Calculated properties

With DFT (r2SCAN), we obtain for Sc₃Hf₂AlRh₆ (Immm) (-2.4% biaxial strain parallel to (010)) a theoretical band gap of 0.00 eV.
With MACE-MPA-0 (machine-learned potential), we obtain for Pb2SnTi3O9 (P4/mmm) a volume per atom of 12.5 Å3/atom.
Calculations on a neutral Ga vacancy (site 5 of 6) in Ga6P5Sb (P3m1) (48-atom cell, from the pure elements) with DFT (LDA) (remark: doubtful: it includes the strain energy of another functional's geometry) yield a ΔEf of 3.41 eV.
With hybrid DFT (HSE06), we obtain for SrCa₅S₆ (C2/m) an electronic part of the relative permittivity (εel) of 4.38, an index of refraction of 2.09, a refractive index anisotropy (Δn) of 0.001, a normal-incidence reflectance below the band gap of 0.125 and an αe of 36.2 Å³ per formula unit.
Calculations on Ti₅FeZn₄ (P4/mmm) with DFT (r2SCAN) yield an ε2^inter(0.5 eV) of 38, an ε2^inter(0.75 eV) of 38, an ε2^inter(1 eV) of 31, an ε2^inter(1.25 eV) of 28, an ε2^inter(1.5 eV) of 26 and an ε2^inter(2 eV) of 22.
With DFT-PBEsol, we obtain for α-tellurium dioxide (+2% biaxial strain parallel to (001)) an electron band mass of 0.81 mₑ.
Calculations on Mo on As's site in Zn3(AsO4)2 (P21/c) (in the growth that favours it most) with r2SCAN with HSE06 band edges yield a defect formation enthalpy with the Fermi energy at midgap of -0.01 eV.
Calculations on Nb₂PdPt (Cmmm) with DFT (r2SCAN) yield a Nb–Nb nearest-neighbor distance of 2.80 Å, a Pd–Pd nearest-neighbor distance of 2.80 Å and a Pt–Pt nearest-neighbor distance of 2.80 Å.